| formula | symmetry | functional | remark | result |
|---|---|---|---|---|
| SrLaGaReO₆ | R3, no. 146 | DFT-HSE06 | - | net moment per formula unit 1.5 μB |
| Co₄SiGe | P4/mmm, no. 123 | HISS | doubtful: the cells may be in different spin or electronic states, so their differences needn't come from the stated change; another spin order may be lower | net magnetic moment 7.71 μB per formula unit |
| NaTcO(PO4) | C2/c | DFT-r2SCAN | - | total spin moment 0.00 μB/formula unit |
| HfTe | P4/nmm, no. 129 | DFT-r2SCAN | - | net moment 0.00 μB/formula unit |